Computed values

As1 Fe1 Mn1 (space group #189) was studied in DFT (r2SCAN), where its lowest energy change on exchanging the positions of two dissimilar atoms equals 0.38 eV.

YHfGa6 (space group P4/mmm) was studied in DFT (r2SCAN), where its 4d orbital population per Y atom (occupied states) equals 2.5, its occupied Y 4d band centre relative to E_F equals -2.96 eV, its 5d orbital population per Hf atom (occupied states) equals 3.3, its occupied Hf 5d band centre relative to E_F equals -2.97 eV, its 4s orbital population per Ga atom (occupied states) equals 1.1 and its occupied Ga 4s band centre relative to E_F equals -6.47 eV.

Within r2SCAN+U+rVV10, Br8 Cu1 Mn3 (space group #12) is found to have a maximum local spin magnetic moment μ_spin within a sphere of 4.54 μ_B.

Within DFT (r2SCAN), Ba9 In3 N2 (space group #164) is found to have a density of states at the Fermi level of 0.75 per eV per atom.

Mg5Ag4 (space group I4/mmm) was studied in DFT (r2SCAN), where its resistivity–mean free path product along the worst axis equals 11.8 ×10⁻¹⁶ Ω m².

Within r2SCAN+rVV10, C30H24F6N8O8S2Zn (space group P-1) is found to have a principal component of the electric field gradient at the zinc site of -10.6 ×10²¹ V/m², a Zn-site field-gradient asymmetry parameter of 0.34, a magnitude of the Zn quadrupole coupling constant of 31.2 MHz, a highest NQR transition frequency for Zn of 9.16 MHz, a principal component of the electric field gradient at the sulfur site of 2.10 ×10²¹ V/m² and a S-site field-gradient asymmetry parameter of 0.74.

Within DFT (r2SCAN), Mg1 P2 Pt7 Sb2 (space group #139) is found to have an elastic stiffness constant C11 of 225 GPa, an elastic stiffness constant C12 of 140 GPa, an elastic stiffness constant C13 of 101 GPa, an elastic stiffness constant C33 of 262 GPa, an elastic stiffness constant C44 of 41.3 GPa and an elastic stiffness constant C66 of 106 GPa.

Within r2SCAN+rVV10, Ba6PdP2N (space group P21/c) is found to have a magnetic moment of 0.10 μB/atom.

Cu4 Ge3 O12 Si1 (space group #25) was studied in hybrid DFT (HSE06), where its theoretical E_g (1L) equals 4.11 eV.

Au1 Cu1 Ga2 O4 (space group #187) (at T = 600 K) was studied in DFT (r2SCAN), where its lattice contribution to the thermal conductivity parallel to a equals 8.3 W m-1 K-1, its κ_ph ∥ b equals 8.3 W m-1 K-1 and its κ_L,c equals 9.3 W m-1 K-1.

Holes in Bi2 O2 S1 (space group #164) was studied in r2SCAN + spin-orbit coupling, where its peak τ-scaled power factor σS²/τ at 300 K equals 28 ×10¹⁰ W/(m K² s), its peak τ-scaled power factor σS²/τ at 600 K equals 63 ×10¹⁰ W/(m K² s) and its peak τ-scaled power factor σS²/τ at 900 K equals 84 ×10¹⁰ W/(m K² s).

Within PET-OMat-S (machine-learned potential), ZnHgSe2 (space group P-4m2) is found to have a single-crystal elastic constant C44 of 27.28 GPa, a Voigt-Reuss-Hill Poisson ratio ν_VRH of 0.322, a v_L (polycrystal) of 3.360 km s⁻¹, a transverse acoustic velocity v_T in polycrystalline form of 1.722 km s⁻¹ and an elastic-constant Debye temperature T_D of 191.4 K.

Pd3 Te4 V1 (space group #215) was studied in r2SCAN+rVV10, where its site-resolved magnetic moment (Pd) equals 0.05 μ_B and its site-resolved magnetic moment (V) equals 1.39 μ_B.

Within DFT (r2SCAN), B4 Cr3 Si1 (space group #47) is found to have a cell volume per atom of 8.3 Å³ per atom.

Co1 Ge2 Hf1 (space group #129) was studied in DFT (r2SCAN), where its magnetic moment equals 0.00 μB/atom.

Within DFT (r2SCAN), KLiReF6 (space group P-31c) is found to have a principal component of the electric field gradient at the fluorine site of 10.3 ×10²¹ V/m² and a F-site field-gradient asymmetry parameter of 0.18.